According to PET-OMat-S (machine-learned potential), hafnon (HfSiO4) has a unit cell volume of 263.3 Å³ and a number of atoms in the cell of 24.
At the MACE-MPA-0 (machine-learned potential) level, monoclinic FeCo4PdPt5Cu (space group Pm) shows a unit cell volume of 164.1 Å³ and a number of atoms in the cell of 12.
According to r2SCAN+rVV10, hexagonal Ir2SnSb (space group P-6m2) has a unit cell volume (Z = 1) of 76.96 Å³.
At the mBEEF level, tetragonal Zr3RuZn2 (space group P4/mmm) shows a unit cell volume (6 atoms) of 107.5 Å³ and a volume per atom of 17.91 Å³.
At the r2SCAN level, monoclinic Cd2(AsO4)F (space group C2/c) shows a unit cell volume of 909.4 Å³ and a number of atoms in the cell of 64.
At the PBE level, orthorhombic CoMnAs2 (space group Pmn2_1) shows a unit cell volume of 110.7 Å³ and a number of formula units Z of 2.
According to r2SCAN, cubic Pu3Al (space group Pm-3m) has a unit cell volume of 100.2 Å³ and a number of atoms in the cell of 4.
At the r2SCAN level, CaGeO3 perovskite (space group Pnma) shows a unit cell volume of 207.2 Å³ and a number of atoms in the cell of 20.
At the PET-MAD-S 1.6 (machine-learned potential) level, NaClF2 (space group R-3m) shows a unit cell volume (hexagonal axes) of 190.7 Å³ and a number of formula units Z of 3.
At the PBE level, rhombohedral LiMnF3 (space group R3c) shows a unit cell volume (hexagonal axes) of 346.2 Å³ and a number of formula units Z of 6.
According to r2SCAN, BaSr3Rh2H10 (space group Pmm2) has a unit cell volume of 230.3 Å³ and a number of atoms in the cell of 16.
At the r2SCAN+rVV10 level, tetragonal CuPt4Ni3 (space group I4/mmm) shows a unit cell volume of 208.9 Å³, a number of atoms in the cell of 16 and a volume per atom of 13.06 Å³.
At the r2SCAN level, rocksalt HfN shows a unit cell volume (Z = 4) of 92.56 Å³.
At the r2SCAN level, Zn3STe2 (space group Imm2) shows a unit cell volume of 303.6 Å³ and a number of atoms in the cell of 12.
At the PBEsol level, CsHg (space group P-1) shows a unit cell volume (Z = 4) of 366.4 Å³ and a volume per atom of 45.81 Å³.
According to r2SCAN, Cu2Al2O5 (space group P2/c) has a unit cell volume (Z = 2) of 196.6 Å³.
At the r2SCAN+rVV10 level, rhombohedral ZnGaSbTe (space group R3m) shows a unit cell volume (hexagonal axes, 12 atoms) of 345.6 Å³.
According to r2SCAN, monoclinic RbCu2F7 (space group C2/c) has a unit cell volume of 566.0 Å³ and a number of formula units Z of 4.
According to r2SCAN, rhombohedral Mg3ZnO4 (space group R-3m) has a unit cell volume (hexagonal axes, 24 atoms) of 224.6 Å³ and a volume per atom of 9.359 Å³.
According to r2SCAN, tetragonal BaMg2Rh4Ge2 (space group P4/mmm) has a unit cell volume (9 atoms) of 164.0 Å³.
According to r2SCAN, Hf2S (space group P-3m1) has a unit cell volume (Z = 1) of 57.93 Å³.
According to r2SCAN, tetragonal RhPtZn2 (space group P4/mmm) has a unit cell volume of 54.60 Å³, a number of formula units Z of 1 and a volume per atom of 13.65 Å³.
According to PBEsol, rhombohedral InGa5AlP7 (space group R3m) has a unit cell volume (hexagonal axes) of 876.9 Å³ and a number of atoms in the cell of 42.
According to HSE06, CaMg5P4 (space group P-3m1) has a unit cell volume (10 atoms) of 204.3 Å³.
At the r2SCAN level, K4Na2Al2H11 (space group P4mm) shows a unit cell volume (38 atoms) of 528.2 Å³ and a volume per atom of 13.90 Å³.
At the PET-OMAD-S (machine-learned potential) level, tetragonal MgGa2Ge (space group P4/mmm) shows a unit cell volume of 71.66 Å³ and a number of atoms in the cell of 4.
According to vdW-DF-cx, GaSi6SCl (space group P3m1) has a unit cell volume (9 atoms) of 197.2 Å³ and a volume per atom of 21.91 Å³.
At the PBE level, Ca2NF (space group R-3m) shows a unit cell volume (hexagonal axes, 12 atoms) of 189.2 Å³.
According to rVV10, monoclinic OsIrTe4 (space group P2/m) has a unit cell volume (6 atoms) of 156.4 Å³ and a volume per atom of 26.06 Å³.
According to r2SCAN+rVV10, Y4Bi2TeSe (space group P2/m) has a unit cell volume (8 atoms) of 229.4 Å³.
According to PBE, orthorhombic UNb3B6 (space group Amm2) has a unit cell volume (Z = 2) of 239.6 Å³.
According to r2SCAN+U, triclinic MnCrV4O12 (space group P1) has a unit cell volume of 241.9 Å³ and a number of atoms in the cell of 18.